formula & space group & functional & magnetic ions' share of the states at the poorer edge of the gap by DMFT, taken as 0 if there is no gap or a wide band sets it [%] & electronic heat capacity coefficient by DMFT [mJ/(mol K²)] \\
\hline
tetragonal Ir2NbTi & P4/mmm, tetragonal & PBEsol+DMFT at 600 K with a fixed double counting & 0.00 & 3.68 \\